First-principles data

[r2SCAN+rVV10] Rb6S5F2 (space group P1): magnetic moment per atom = 0.00 μB per atom
[Meep, on r2SCAN] Sc4MgO (space group C2/c): extinction ratio of the wire-grid polarizer at 365 nm = 17.5 dB, transmittance of the wire-grid polarizer at 365 nm = 62 %
[r2SCAN+U] Tl2Cu3CrF12 (space group C2/m, monoclinic): electronic density of states N(EF) with SO coupling = 0.10 per eV per atom
[r2SCAN+rVV10 shifted to the HSE06 gap] Cs2Rb2TeSe (space group P4mm, tetragonal): calculated absorption onset relative to the band gap = 0.41 eV, absorption threshold for vertical transitions at α = 10 μm⁻¹ = 3.53 eV, α_dir(589 nm) = 0.00 per μm, photovoltaic efficiency limit of a 0.5 μm film from direct optical transitions = 3.5 %
[PET-OMat-S (machine-learned potential)] corundum V2O3 (space group R-3c, rhombohedral), (11-20) in-plane biaxial strain of +1% (remark: doubtful: it relaxed to a cell whose proportions differ from the given one's by over 8%): lowest ω_opt(Γ) (< 0 if imaginary) = 205.4 cm⁻¹
[DFT (r2SCAN)] Ta4Cr2Ge3C3 (space group C2/c): density of states at the Fermi energy = 0.44 per eV per atom
[r2SCAN+rVV10] Ba3FeUS6 (space group R-3c): electron effective mass for density of states calculations = 2.7 m₀, effective density of states in the conduction band at 300 K = 1.1e+20 cm^-3, gap to the next-higher conduction band in the same spin channel = 0.14 eV, mh* = 9.5 m₀, mh* (DOS) = 7.6 m₀, NV (300 K) = 5.2e+20 cm^-3
[DFT (r2SCAN)] CaLaIn2 (space group I4/mmm, tetragonal): imaginary part of the interband dielectric function at 0.5 eV = 47, imaginary part of the interband dielectric function at 0.75 eV = 30, imaginary part of the interband dielectric function at 1 eV = 46, imaginary part of the interband dielectric function at 1.25 eV = 27, imaginary part of the interband dielectric function at 1.5 eV = 25, imaginary part of the interband dielectric function at 2 eV = 18
[PBEsol+D3] LiBaP (space group P6_3/mmc, hexagonal): atomic volume = 24.3 Å³/atom
[DFT (r2SCAN)] MgNi3Ge2 (space group P63/mmc): reflectivity at 450 nm = 46 %, reflectivity at 550 nm = 54 %, reflectivity at 633 nm = 55 %, reflectivity at 650 nm = 56 %
[DFT (r2SCAN)] PdP2O6 (space group Pmna, orthorhombic): isochoric specific heat capacity (298 K) = 0.524 J/(g K)
[DFT (r2SCAN)] Co4AlSe8 (space group F-43m, cubic): atomic volume = 19.5 Å³/atom